G0W0@HSE06 run on tetragonal BaH2 (No. 136), start: HSE06 finished: lowest direct HSE06+G0W0 bandgap = 4.64 eV, G0W0 offset of the lowest direct gap above the band gap (HSE06 starting point) = 0.00 eV